DFT results

Calculations on GaAlAs₂ in P2₁/m with PET-OMAD-S (machine-learned potential) yield a volume of the conventional unit cell of 186.9 Å³ and a number of formula units Z of 2. Calculations on RuCuAl2 in Imm2 with MACE-MPA-0 (machine-learned potential) yield a volume of the unit cell of 109.4 Å³ and a number of formula units Z of 2. With MACE-MPA-0 (machine-learned potential), we obtain for ZnSiO₃ in R32 a unit cell volume (hexagonal axes) of 275.3 Å³, a number of atoms in the cell of 30 and a volume per atom of 9.178 Å³. With HSE06, we obtain for Na2SnGeTe4 in Fmm2 a volume of the unit cell of 1195 Å³ and a number of formula units Z of 4. Calculations on Nb₂CSi in R3̄m with PBE yield a unit cell volume (hexagonal axes, Z = 3) of 171.1 Å³. With rev-vdW-DF2, we obtain for In₂TiSe₃ in P2₁/m a conventional cell volume (12 atoms) of 298.0 Å³ and a volume per atom of 24.83 Å³. Calculations on delta-NbN with PW91 yield a unit cell volume of 86.42 Å³ and a number of formula units Z of 4. With PET-MAD-S 1.6 (machine-learned potential), we obtain for CaPd₂As₂ in I4/mmm a unit-cell volume (Z = 2) of 189.4 Å³ and a volume per atom of 18.94 Å³. Calculations on Li₂PtSe₂ in C2/m with r2SCAN+rVV10 yield a unit cell volume of 184.0 Å³, a number of formula units Z of 2 and a volume per atom of 18.40 Å³. Calculations on LiCdF₃ in Pm3̄m with r2SCAN yield a volume of the unit cell (Z = 1) of 49.24 Å³. Calculations on RuSe₂ in I4̄2d with r2SCAN yield a cell volume (Z = 4) of 305.0 Å³. Calculations on KSrRuO₄ in Cmcm with r2SCAN yield a cell volume of 386.7 Å³ and a number of formula units Z of 4.